| Crystal | Case | Theory | Formation energy without structural relaxation [eV] |
|---|---|---|---|
| D019 Fe3Ga | Va_Fe^0, Fe-rich regime | r²SCAN | 1.54 |